cesium silver rhodium chloride Cs2AgRhCl6 (#164) | r2SCAN | unit cell volume (10 atoms) 295.2 Å³
ZrTeSe4 (#12) | optB88-vdW | unit cell volume 331.2 Å³ | number of formula units Z 2